DFT results

vdW-DF3-opt2 run on RbCuZrSe₃ (rubidium copper zirconium selenide) (space group Cmcm, #63) finished: E_f = -1.16 eV atom⁻¹
TM run on intermetallic MoCu₃ (space group Fm-3m, #225) finished: E_f = 0.35 eV atom⁻¹
r2SCAN+U run on CuNi₂Fe₃(PO₄)₆ (space group R3, #146) finished: E_f = -1.94 eV atom⁻¹
HSE06 hybrid DFT run on SrNiSi₂ (strontium nickel silicide) (space group R3m, #160) finished: E_f = -0.50 eV atom⁻¹
r2SCAN meta-GGA run on La4Tl2O (space group I4/mmm) finished: E_f = -1.21 eV atom⁻¹
r2SCAN meta-GGA run on NpSeF (space group P-6m2, #187) finished: E_f = -2.97 eV atom⁻¹
r2SCAN+rVV10 run on K₂NaGaSb₂ (potassium sodium gallium antimonide) (space group Ibam, #72) finished: E_f = -0.56 eV atom⁻¹
HSE06 hybrid DFT run on intermetallic ZrAgAl (space group P-6m2, #187) (remark: doubtful: it includes the strain energy of another functional's geometry) finished: E_f = -0.32 eV atom⁻¹
r2SCAN+rVV10 run on Na2SeO3 (space group P21/c) finished: E_f = -1.61 eV atom⁻¹; vs lab value: formation enthalpy = -958.6 kJ/mol (298 K)
r2SCAN+rVV10 run on Cd0.625V0.375S (space group P63mc), random alloy finished: E_f = -0.77 eV atom⁻¹
HSE06 hybrid DFT run on CdSnO3 (space group Pnma) finished: E_f = -1.43 eV atom⁻¹
r2SCAN meta-GGA run on Ta2SiGe (space group P2/m) finished: E_f = -0.14 eV atom⁻¹
HSE06 hybrid DFT run on intermetallic Sc₃IrIn₂Al₃ (space group P-62m, #189) (remark: doubtful: it includes the strain energy of another functional's geometry) finished: E_f = -0.74 eV atom⁻¹
mBEEF run on CdPb4S2Se3 (space group Imm2) finished: E_f = -0.44 eV atom⁻¹
r2SCAN meta-GGA run on Sc2ZrCo9 (space group R-3m) finished: E_f = -0.19 eV atom⁻¹
r2SCAN meta-GGA run on Pd3B (space group P6322) finished: E_f = -0.26 eV atom⁻¹